{"compound": "Mg8Au", "space_group": "I4/mmm, no. 139", "method": "DFT (r2SCAN)", "absorptive part of the interband relative permittivity at 3 eV": 3.3, "absorptive part of the interband relative permittivity at 5 eV": 0.93}
{"compound": "non-crystalline hafnium-silicon-oxygen (16.7 at.% Hf, 16.7 at.% Si and 66.7 at.% O)", "system": "Al replacing Si", "method": "hybrid DFT (HSE06)", "remark": "this method failed its lab check; a learned potential made the glass", "site-to-site standard deviation of the ε(0/-1) transition level relative to the valence band maximum [eV]": 0.37}
{"compound": "zincblende AlAs", "system": "complex of an Al vacancy and H in an interstitial position", "method": "hybrid DFT (HSE06)", "remark": "v_Al–H_i can rearrange into a lower defect", "magnetic moment (q = +1) [Bohr magnetons]": 1, "magnetic moment (q = -1) [Bohr magnetons]": 1, "magnetic moment (q = -2) [Bohr magnetons]": 0}
{"compound": "Cu2RhTeO6", "space_group": "P-1, no. 2", "method": "r2SCAN+U", "electric field gradient Vzz at Rh [×10²¹ V/m²]": 5.42, "electric field gradient asymmetry η at the rhodium nucleus": 0.50, "electric field gradient Vzz at Te [×10²¹ V/m²]": 10.6, "electric field gradient asymmetry η at the tellurium nucleus": 0.93}
{"compound": "RbErO2(10-14) (R-3m)/La2Hf2O7(110) (Fd-3m) stack", "method": "r2SCAN+rVV10 with HSE06 band edges", "remark": "4f levels left out", "valence-band offset (film minus the substrate) [eV]": 1.01, "conduction-band offset (film minus the substrate) [eV]": 0.197}
{"compound": "CsMgInAs2", "space_group": "C2/m, no. 12", "method": "r2SCAN+rVV10", "me* [m₀]": 0.19}
{"compound": "non-crystalline Hf0.55Al0.45Ox", "method": "r2SCAN+rVV10", "remark": "a learned potential made the glass", "amorphous limit of thermal conductivity (Cahill–Pohl) at 300 K [W/m-K]": 1.1, "high-temperature limit of the Cahill-Pohl minimum thermal conductivity [W/m-K]": 1.3, "speed of sound (longitudinal) [km/s]": 5.62, "transverse sound velocity [km/s]": 2.92}
{"compound": "PtO2N2", "space_group": "R-3m", "method": "r2SCAN+rVV10", "me* [m₀]": 3.80}
{"compound": "Sc5Bi", "space_group": "Cmmm, no. 65", "method": "DFT (r2SCAN)", "V/N [Å³ per atom]": 24.2}
{"compound": "RbKZnO2", "space_group": "I4mm, no. 107", "method": "DFT (LDA)", "calculated band-gap energy [eV]": 1.90}
{"compound": "CuPdCl4", "space_group": "C2/m, no. 12", "method": "r2SCAN+U+rVV10", "ΔE_hull [meV/atom]": 54, "density ρ [g cm⁻³]": 3.59}
{"compound": "C3H3AgN2O3S", "space_group": "P2_1/c, no. 14", "method": "r2SCAN+rVV10", "number of 4d electrons per silver atom in filled states": 9.9, "mean energy of the filled silver 4d states measured from the valence band edge [eV]": -1.73, "number of 2p electrons per carbon atom in filled states": 2.7, "mean energy of the filled carbon 2p states measured from the valence band edge [eV]": -5.41, "number of 2p electrons per oxygen atom in filled states": 4.8, "mean energy of the filled oxygen 2p states measured from the valence band edge [eV]": -3.81}